DFT results

I-42d CdGeAs2(100) on Pmc21 InGaN2(100) [wurtzite (11-20)] / r2SCAN+rVV10 with HSE06 band edges / valence-band offset (CdGeAs2 minus InGaN2) 0.78 eV / conduction-band offset (CdGeAs2 minus InGaN2) -0.36 eV
AgSbF6(100) covered by Y2Ti2O7(100) / r2SCAN+rVV10 with HSE06 band edges / valence-band offset (Y2Ti2O7 minus AgSbF6) 1.34 eV / conduction-band offset (Y2Ti2O7 minus AgSbF6) 2.50 eV
MnF2(100) covered by CaSc2O4(001) / r2SCAN+rVV10 with HSE06 band edges / valence-band offset (CaSc2O4 minus MnF2) -0.16 eV / conduction-band offset (CaSc2O4 minus MnF2) 0.22 eV
Cmc21 Ge2ON2(110) on P63/mmc MoS2(0001) / r2SCAN+rVV10 with HSE06 band edges / valence-band offset (Ge2ON2 minus MoS2) -1.59 eV / conduction-band offset (Ge2ON2 minus MoS2) 1.42 eV
Ca4As2O(001) covered by NbO2(101) / r2SCAN+rVV10 with HSE06 band edges / valence-band offset (NbO2 minus Ca4As2O) -0.618 eV / conduction-band offset (NbO2 minus Ca4As2O) -0.961 eV
TmOI(001) covered by Ba2HfS4(001) / r2SCAN+rVV10 with HSE06 band edges (remark: 4f levels left out) / valence-band offset (Ba2HfS4 minus TmOI) 1.76 eV / conduction-band offset (Ba2HfS4 minus TmOI) -0.634 eV
ZrSiO4(100) covered by Sm2O2Te(101) / r2SCAN+rVV10 with HSE06 band edges (remark: 4f levels left out) / valence-band offset (Sm2O2Te minus ZrSiO4) 3.18 eV / conduction-band offset (Sm2O2Te minus ZrSiO4) -1.29 eV
CuBr(110) covered by AlP(110) / r2SCAN+rVV10 with dielectric-dependent hybrid r2SCAN band edges (remark: not checked against measurements) / valence-band offset (AlP minus CuBr) -0.05 eV / conduction-band offset (AlP minus CuBr) -0.18 eV